| Compound | Space group | Case | Method | Remark | Result |
|---|---|---|---|---|---|
| Al₃CuNiCo | P4mm, no. 99 | (110) facet, 6.1 Å film | DFT (PBEsol) | - | density of states within about 0.2 eV of the Fermi level 0.582 states/eV per atom; spin polarisation near the Fermi level -14.90 % |
| HfGe2 | Cmcm | - | DFT-LDA | - | density of states within about 0.2 eV of the Fermi level 0.280 states/eV per atom |
| Ti₂CoTe₄ | C2/m, no. 12 | - | HSEsol+SOC | - | density of states within about 0.2 eV of the Fermi level 0.497 states/eV per atom |
| Mo₃GeSi₅ | I4mm, no. 107 | - | DFT (PBEsol) | - | density of states within about 0.2 eV of the Fermi level 0.093 states/eV per atom |
| Al₂Mn₃PdZr₂ | P3m1, no. 156 | -1.6% biaxial strain in the (10-10) plane | DFT (PBEsol) | - | density of states within about 0.2 eV of the Fermi level 1.053 states/eV per atom; spin polarisation near the Fermi level -26.21 %; largest spin moment on one atom 2.730 μB; energy relative to the unstrained cell 4.119 meV/atom; mean in-plane stress, positive in tension -2.589 GPa |
| AuPdSb₂ | P3̄m1, no. 164 | at 2 GPa | mBEEF | - | density of states within about 0.2 eV of the Fermi level 0.387 states/eV per atom; mean Fermi velocity 8.061 10⁵ m/s |
| InAu₂SnSb₂ | P4̄m2, no. 115 | - | r2SCAN-L | doubtful | density of states within about 0.2 eV of the Fermi level 0.522 states/eV per atom |
| FeMo₂ | P3̄m1, no. 164 | at 2.5 GPa | DFT (r2SCAN) | - | density of states within about 0.2 eV of the Fermi level 0.668 states/eV per atom; spin polarisation near the Fermi level 15.46 %; largest spin moment on one atom 2.651 μB |
| rhombohedral CuLaO₃ | - | -1% biaxial strain in the (0001) plane | hybrid DFT (HSE06) | - | density of states within about 0.2 eV of the Fermi level 0.153 states/eV per atom |
| Cu₃AlPt₂TaTi | Pmm2, no. 25 | -3% biaxial strain in the (001) plane, other dimensions held | OFR2 | - | density of states within about 0.2 eV of the Fermi level 0.604 states/eV per atom |
| MnCrCaP₂ | I4̄m2, no. 119 | - | DFT (r2SCAN) | doubtful: it relaxed to a cell whose proportions differ from the given one's by over 8% | density of states within about 0.2 eV of the Fermi level 0.513 states/eV per atom; spin polarisation near the Fermi level -29.44 %; largest spin moment on one atom 2.681 μB |
| CoRu₅Ta₂ | P4/mmm, no. 123 | -1.5% biaxial strain in the (100) plane | DFT (r2SCAN) | - | density of states within about 0.2 eV of the Fermi level 1.071 states/eV per atom; energy relative to the unstrained cell 7.775 meV/atom; mean in-plane stress, positive in tension -5.630 GPa |
| InMnGe | I4mm, no. 107 | - | PBEsol+SOC | - | density of states within about 0.2 eV of the Fermi level 0.815 states/eV per atom; largest spin moment on one atom 2.951 μB; largest orbital moment on one atom, in size 0.033 μB |
| NbMo4PtAl2 | Pm | - | rVV10 | - | density of states within about 0.2 eV of the Fermi level 0.679 states/eV per atom |
| Zn₄SrBa | Imm2, no. 44 | - | r2SCAN+D3(BJ)+SOC | - | density of states within about 0.2 eV of the Fermi level 0.544 states/eV per atom |
| Ni₄W | I4/m, no. 87 | +2% uniaxial strain along [100] | DFT (PBEsol) | - | density of states within about 0.2 eV of the Fermi level 0.909 states/eV per atom; energy relative to the unstrained cell 2.715 meV/atom; uniaxial stress, positive in tension 4.048 GPa |
| SnHfSc | P4/nmm, no. 129 | (100) facet, 10.5 Å film | DFT (r2SCAN) | - | density of states within about 0.2 eV of the Fermi level 1.013 states/eV per atom |
| MoHf₂ | Cmcm, no. 63 | - | DFT (r2SCAN) | - | density of states within about 0.2 eV of the Fermi level 1.042 states/eV per atom |
| CdZrHfC | Amm2, no. 38 | +1.12% shear strain between [100] and [010] | DFT (PBEsol) | - | density of states within about 0.2 eV of the Fermi level 0.375 states/eV per atom; energy relative to the unstrained cell 0.607 meV/atom; shear stress 1.084 GPa |
| MoZrTe₄ | Cm, no. 8 | sheet, 2 layers | DFT (r2SCAN) | doubtful: the average over energy may be far from the value at the Fermi level itself, and can even change the other way | density of states within about 0.2 eV of the Fermi level 0.523 states/eV per atom |
| PdSc₆Si₂ | P6̄2m, no. 189 | (101̄0) facet, 6.3 Å film | DFT (PBEsol) | - | density of states within about 0.2 eV of the Fermi level 1.243 states/eV per atom |
| GaAu₄Ca₂Ge₃ | P4̄m2, no. 115 | +1% uniaxial strain along [001] | DFT (PBEsol) | - | density of states within about 0.2 eV of the Fermi level 0.399 states/eV per atom; energy relative to the unstrained cell 0.555 meV/atom; uniaxial stress, positive in tension 0.858 GPa |
| IrLaSr | P3m1, no. 156 | - | DFT-LDA | - | density of states within about 0.2 eV of the Fermi level 0.511 states/eV per atom |
| InNi₄ | Imma, no. 74 | - | HSE03 | - | density of states within about 0.2 eV of the Fermi level 0.397 states/eV per atom; spin polarisation near the Fermi level -32.33 %; largest spin moment on one atom 0.912 μB |